DFT (r2SCAN) run on Ga2Sc6O(111) surface (space group Fm-3m, cubic), outermost layer a half layer of O, subsurface Sc3Ga finished: surface energy = 1.20 J/m2
DFT (PBEsol) run on InZnNiPd(110) surface (space group F-43m, cubic), 10.9 Å slab finished: surface energy = 1.21 J/m2
DFT (r2SCAN) run on Na2Pd3O4 (space group Immm), (013) surface, ending in NaO over Pd finished: surface energy = 0.98 J/m2
DFT (r2SCAN) run on VLaN3(100) surface (space group C2/m, monoclinic) (remark: may be polar) finished: surface energy = 0.55 J/m2
DFT (PBEsol) run on Ni2Co5Fe2Si(110) surface (space group P4/mmm, tetragonal), 5.2 Å slab finished: surface energy = 2.61 J/m2
DFT (r2SCAN) run on Y3Co (space group Pnma), (010) surface, ending in Y over YCo finished: surface energy = 1.00 J/m2
DFT (r2SCAN) run on K2Hf3O6(O2) (space group C2/m), (100) surface finished: surface energy = 0.23 J/m2
DFT (r2SCAN) run on PtMgTeO6(11-21) surface (space group P321, trigonal) (remark: may be polar) finished: surface energy = 1.56 J/m2
DFT (r2SCAN) run on MgZn3O4 (space group Pm-3m), (310) surface finished: surface energy = 1.24 J/m2
DFT (r2SCAN) run on Cd2Au3Ag6(210) surface (space group P-1, triclinic) finished: surface energy = 0.87 J/m2
r2SCAN+rVV10 run on K2Cr3Te6 (space group C2/m), (131) surface finished: surface energy = 0.44 J/m2
vdW-DF3-opt2 run on NiHf2Si2(010) surface (space group C2/m, monoclinic), 7.7 Å slab (remark: doubtful: it includes the strain energy of another functional's geometry) finished: surface energy = 2.62 J/m2